Simulation summary

r²SCAN+U predicts that Cr2UO6 [P-31m] has a conventional cell volume (9 atoms) of 100.3 Å³ and a volume per atom of 11.14 Å³.

PBEsol predicts that Ti2InAl [P4/mmm] has a conventional cell volume (4 atoms) of 68.34 Å³.

r²SCAN gives titanium tantalum germanide (Ti2TaGe) [P4/mmm, tetragonal] a conventional cell volume of 65.40 Å³ and a number of atoms in the cell of 4.

PET-OMAD-S (machine-learned potential) predicts that Ga2ScB3N6 [P3m1] has a conventional cell volume (Z = 1) of 107.2 Å³.